Calculated properties

[DFT-HSE06] amorphous Si25.4Y14.3O36.2N24.1 (remark: a learned potential made the glass): theoretical bandgap energy with band tails included = 4.444 eV
[DFT-HSE06] SiLaYOxNy glass (Si:La:Y = 52:35:13, O:N = 94:6) (remark: a learned potential made the glass): theoretical bandgap energy with band tails included = 5.103 eV
[DFT-r2SCAN] amorphous Si20.6Al9.2Ta7O44.9N18.3 (remark: a learned potential made the glass): theoretical bandgap energy with band tails included = 2.852 eV
[DFT-HSE06] amorphous Si16Sr13Mg9.3La3.8O53.9N4.1 (remark: a learned potential made the glass): theoretical bandgap energy with band tails included = 4.267 eV
[DFT-HSE06] amorphous Al18.7Si16.4Sr3.9O53.7N7.3 (remark: a learned potential made the glass): theoretical bandgap energy with band tails included = 4.615 eV